{"compound": "Cu2Hf2Ni5", "space_group": "C2/m", "method": "r2SCAN meta-GGA", "E above hull [meV/atom]": 40, "cohesive energy (E_coh) [eV per atom]": 5.23, "N(EF) [per eV per atom]": 0.55, "bare linear specific-heat coefficient γb [mJ/(mol K²)]": 11.61, "density [g/cm³]": 11.27, "formation enthalpy with spin-orbit coupling [eV per atom]": -0.364}
{"compound": "NaNp2F8", "space_group": "P-1", "method": "r²SCAN+U", "E above hull [meV/atom]": 40, "N(EF) [per eV per atom]": 0.71, "bare linear specific-heat coefficient γb [mJ/(mol K²)]": 18.5, "density [g/cm³]": 6.94, "DOS at the Fermi level (SOC included) [per eV per atom]": 0.78}
{"compound": "RhTi2", "space_group": "Cmcm", "experiment": "RhTi2 (phase not stated): Sommerfeld coefficient 4.74 mJ/(mol K²) (low-temperature specific heat), density 6.76 g/cm³", "method": "r2SCAN meta-GGA", "E above hull [meV/atom]": 46, "cohesive energy (E_coh) [eV per atom]": 5.56, "N(EF) [per eV per atom]": 0.77, "bare linear specific-heat coefficient γb [mJ/(mol K²)]": 5.43, "density [g/cm³]": 7.21}
{"compound": "Hf3TiIn4", "space_group": "Pmna", "method": "r2SCAN meta-GGA", "E above hull [meV/atom]": 83, "cohesive energy (E_coh) [eV per atom]": 4.35, "N(EF) [per eV per atom]": 0.70, "bare linear specific-heat coefficient γb [mJ/(mol K²)]": 13.12, "density [g/cm³]": 10.17, "formation enthalpy with spin-orbit coupling [eV per atom]": -0.179}
{"compound": "AgCuF8Tl2", "space_group": "P-1", "method": "r2SCAN meta-GGA", "E above hull [meV/atom]": 70, "cohesive energy (E_coh) [eV per atom]": 3.27, "N(EF) [per eV per atom]": 0.13, "bare linear specific-heat coefficient γb [mJ/(mol K²)]": 3.8, "density [g/cm³]": 7.08, "formation enthalpy with spin-orbit coupling [eV per atom]": -1.745}
{"compound": "MoNb6Ta2", "space_group": "P-1", "method": "r2SCAN meta-GGA", "E above hull [meV/atom]": 33, "cohesive energy (E_coh) [eV per atom]": 6.70, "N(EF) [per eV per atom]": 1.20, "bare linear specific-heat coefficient γb [mJ/(mol K²)]": 25.47, "density [g/cm³]": 10.58, "formation enthalpy with spin-orbit coupling [eV per atom]": -0.022}
{"compound": "AuNb2", "space_group": "P4/nmm", "method": "r2SCAN meta-GGA", "E above hull [meV/atom]": 31, "cohesive energy (E_coh) [eV per atom]": 5.56, "N(EF) [per eV per atom]": 0.77, "bare linear specific-heat coefficient γb [mJ/(mol K²)]": 5.43, "density [g/cm³]": 11.9, "formation enthalpy with spin-orbit coupling [eV per atom]": -0.155}
{"compound": "Ag2MgSr6", "space_group": "Immm", "method": "r2SCAN meta-GGA", "E above hull [meV/atom]": 17, "cohesive energy (E_coh) [eV per atom]": 2.16, "N(EF) [per eV per atom]": 0.85, "bare linear specific-heat coefficient γb [mJ/(mol K²)]": 18.18, "density [g/cm³]": 3.52}